## BaFeSbO6 (P312)
AM05 results
remark: another spin order may be lower
magnetic moment per formula unit: 3.00 μB

## Be2 F1 N3 O9 (C2)
r²SCAN+rVV10 results
magnetic moment per formula unit: 0.00 μB

## barium strontium arsenide (BaSr5As3) (P-1)
r2SCAN results
magnetic moment per formula unit: 0.00 μB

## Zr-Ga-Bi compound Zr5GaBi2 (P4/mmm)
r²SCAN+rVV10 results
magnetic moment per formula unit: 0.00 μB